Calculated properties

Sb2SeSI2 (Pm); r2SCAN+rVV10; field gradient Vzz (Se): 15.1 ×10²¹ V/m²; field gradient's asymmetry (Se): 0.53; field gradient Vzz (S): -7.60 ×10²¹ V/m²; field gradient's asymmetry (S): 0.91; quadrupole coupling size (S): 12.8 MHz; highest NQR line (S): 7.20 MHz
HoRuSi (Pnma); r2SCAN meta-GGA; field gradient Vzz (Ru): 6.73 ×10²¹ V/m²; field gradient's asymmetry (Ru): 0.19; quadrupole coupling size (Ru): 74.8 MHz; highest NQR line (Ru): 22.3 MHz; field gradient Vzz (Si): 2.19 ×10²¹ V/m²; field gradient's asymmetry (Si): 0.40
Cs6AlSb3 (P2_1/m); r2SCAN+rVV10; field gradient Vzz (Al): 4.40 ×10²¹ V/m²; field gradient's asymmetry (Al): 0.13; quadrupole coupling size (Al): 15.6 MHz; highest NQR line (Al): 4.66 MHz
CsBiSnS3 (P2_1/m); r2SCAN+rVV10; field gradient Vzz (Cs): -9.82 ×10²¹ V/m²; field gradient's asymmetry (Cs): 0.48; quadrupole coupling size (Cs): 0.814 MHz; highest NQR line (Cs): 0.170 MHz; field gradient Vzz (Bi): 3.45 ×10²¹ V/m²; field gradient's asymmetry (Bi): 0.99
Cu2ZrSeS2 (C2/m); r2SCAN meta-GGA; field gradient Vzz (Zr): -4.63 ×10²¹ V/m²; field gradient's asymmetry (Zr): 0.66; quadrupole coupling size (Zr): 19.7 MHz; highest NQR line (Zr): 5.51 MHz; field gradient Vzz (Se): -9.02 ×10²¹ V/m²; field gradient's asymmetry (Se): 0.55
VW2 (Fmmm); r2SCAN meta-GGA; field gradient Vzz (V): -1.18 ×10²¹ V/m²; field gradient's asymmetry (V): 0.82; quadrupole coupling size (V): 1.48 MHz; highest NQR line (V): 0.294 MHz; field gradient Vzz (W): 3.71 ×10²¹ V/m²; field gradient's asymmetry (W): 0.87
Ca2AgAu6 (P-3m1); r2SCAN meta-GGA; field gradient Vzz (Ca): 0.73 ×10²¹ V/m²; field gradient's asymmetry (Ca): 0.00; quadrupole coupling size (Ca): 0.724 MHz; highest NQR line (Ca): 0.155 MHz; field gradient Vzz (Ag): -9.07 ×10²¹ V/m²; field gradient's asymmetry (Ag): 0.00
RaSr2OsO6(O2) (P2/m); r2SCAN meta-GGA; field gradient Vzz (Ra): -20.0 ×10²¹ V/m²; field gradient's asymmetry (Ra): 0.76; field gradient Vzz (Sr): 2.61 ×10²¹ V/m²; field gradient's asymmetry (Sr): 0.63; quadrupole coupling size (Sr): 19.2 MHz; highest NQR line (Sr): 3.10 MHz
Rb3Y(AsO4)2 (P-3m1); r2SCAN meta-GGA; field gradient Vzz (Y): 2.32 ×10²¹ V/m²; field gradient's asymmetry (Y): 0.00; field gradient Vzz (As): -7.79 ×10²¹ V/m²; field gradient's asymmetry (As): 0.00; quadrupole coupling size (As): 58.6 MHz; highest NQR line (As): 29.3 MHz
Sr2NiPtIn4 (Amm2); r2SCAN meta-GGA; field gradient Vzz (Ni): -2.08 ×10²¹ V/m²; quadrupole coupling size (Ni): 8.16 MHz; highest NQR line (Ni): 4.09 MHz
BiIn2MoO8 (Cmmm); r2SCAN meta-GGA; field gradient Vzz (Bi): -40.5 ×10²¹ V/m²; field gradient's asymmetry (Bi): 0.45; quadrupole coupling size (Bi): 414 MHz; highest NQR line (Bi): 67.8 MHz; field gradient Vzz (In): -7.11 ×10²¹ V/m²; field gradient's asymmetry (In): 0.42
Ba4Sn5Ge2 (P2/m); r2SCAN meta-GGA; field gradient Vzz (Ge): -6.64 ×10²¹ V/m²; field gradient's asymmetry (Ge): 0.07; quadrupole coupling size (Ge): 31.5 MHz; highest NQR line (Ge): 5.24 MHz